{"formula": "La4Co3Ni", "sg": "#25", "xc": "r²SCAN", "unit-cell volume (Z = 1) [Å³]": 195.7}
{"formula": "Mg3SbAs", "sg": "P3m1", "xc": "HSE06+D3", "unit cell volume (Z = 1) [Å³]": 111.2}
{"formula": "Cu8Ga", "sg": "#139", "xc": "r²SCAN", "conventional cell volume [Å³]": 211.5, "number of formula units Z": 2}
{"formula": "HfPd2", "sg": "I4/mmm", "xc": "PET-OMAD-S (machine-learned potential)", "unit-cell volume [Å³]": 98.92, "number of formula units Z": 2}